First-principles data

Formula  Method  Work of interfacial separation [J/m^2]  Shortest nearest-neighbour distance across the interface [angstrom]  Contact potential difference (CPD) [eV]
CrB-type TaB (001)/cubic ZrC (100)  r2SCAN+rVV10  2.97  1.53  -0.42